Computed values

With HSEsol, we obtain for AgInSe2 in R-3m a theoretical electronic gap between occupied and empty levels of 0.096 eV.
With PBEsol, we obtain for Cl_C (site 1 of 3) in moissanite-6H (SiC) (1 in 24) a theoretical electronic gap between occupied and empty levels of 0.000 eV.
Calculations on Sb_Ge in Y8CGe3Te4 in R-3m (1 in 6) with HSE06 yield a theoretical electronic gap between occupied and empty levels of 0.000 eV.
With LDA, we obtain for V_Ga^0 (site 3 of 4) in Ga4Al4P7As in R3m (48-atom cell) a theoretical electronic gap between occupied and empty levels of 0.000 eV.
With HSE06, we obtain for a neutral Cu interstitial in Rb2CuF5 in P4/mmm (32-atom cell) a theoretical electronic gap between occupied and empty levels of 2.622 eV, a M_tot per cell of 1 μB and a largest local magnetic moment (spin contribution) of 1.277 μB.
With HSE06, we obtain for Cs2GeCl5Br in I4mm a theoretical electronic gap between occupied and empty levels of 3.082 eV.
Calculations on a neutral Sb-on-In antisite (site 4 of 4) in CdIn4Sb4Se in Cm (30-atom cell) with HSE06 yield a theoretical electronic gap between occupied and empty levels of 0.165 eV, a M_tot per cell of 0.000 μB and a largest local magnetic moment (spin contribution) of 0.000 μB.
With WC, we obtain for Br_Se (next to 1 Cd and 3 Hg) in Cd2Hg3ZnSe6 in P3m1 (1 in 24) a theoretical electronic gap between occupied and empty levels of 0.000 eV.
With LDA, we obtain for As_Se in RbFeSe2 in C2/c (1 in 16) a theoretical electronic gap between occupied and empty levels of 0.000 eV.
With HSE06, we obtain for stannite-type Cu2CdSnTe4 a theoretical electronic gap between occupied and empty levels of 0.685 eV.
Calculations on Si_Ge^0 (site 1 of 8) in Sn7SiGe8 in P1 (32-atom cell) with HSE06 yield a theoretical electronic gap between occupied and empty levels of 0.106 eV.
Calculations on KGeVCl6 in P312 with HSE06 yield a theoretical electronic gap between occupied and empty levels of 1.609 eV and a largest local magnetic moment (spin contribution) of 1.903 μB.
With HSE06, we obtain for Eu_Gd in M-GdTaO4 (1 in 4) a theoretical electronic gap between occupied and empty levels of 3.598 eV, a M_tot per cell of 27 μB and a largest local magnetic moment (spin contribution) of 6.843 μB.
With r2SCAN, we obtain for V_Ga^0 (next to 2 N) in GaAlNP in Cm (36-atom cell) a theoretical electronic gap between occupied and empty levels of 0.000 eV.
With vdW-DF, we obtain for V_Ba^0 in Ba2CdSe2F2 in P-4m2 (28-atom cell) a theoretical electronic gap between occupied and empty levels of 0.000 eV.
With SCAN+rVV10, we obtain for CsRbCdHgSb2 in P3m1 a theoretical electronic gap between occupied and empty levels of 0.000 eV.
With AM05, we obtain for Hg_Ga in CdGaSbS in R3m (1 in 7) a theoretical electronic gap between occupied and empty levels of 0.000 eV.
With PBEsol, we obtain for Pb_i^0 in Pb4Cd2S3Se3 in C2/m (36-atom cell) a theoretical electronic gap between occupied and empty levels of 0.000 eV.
With HSE06, we obtain for Ti_In in Li2InAlSe4 in I-42m (1 in 4) a theoretical electronic gap between occupied and empty levels of 2.139 eV, a M_tot per cell of 1 μB and a largest local magnetic moment (spin contribution) of 0.892 μB.
With PBEsol, we obtain for W_V in KVCl6 in F-43m (1 in 4) a theoretical electronic gap between occupied and empty levels of 0.000 eV.
With r2SCAN, we obtain for V_N^0 (site 2 of 5) in Ga7AlN5P3 in Pm (32-atom cell) a theoretical electronic gap between occupied and empty levels of 0.000 eV.
Calculations on NbAs2 in C2/m with OFR2 yield a theoretical electronic gap between occupied and empty levels of 0.000 eV.
With PBEsol, we obtain for Ga8P7As in R3 a theoretical electronic gap between occupied and empty levels of 0.108 eV.